Q: What does r2SCAN give for Ti2NiPt (space group No. 123)?
A: The K0 is 187 GPa.

Q: What does r²SCAN+U give for LiCaMoF6 (space group No. 102)?
A: The ab-plane hole mass is 27 m_0.